## monolayer MgBr2 stacked on monolayer CdI2
r²SCAN+rVV10 results
binding energy between the layers: 8.80 meV/Å^2
interlayer distance: 3.78 Å
dipole-induced potential step at the interface: -0.0205 eV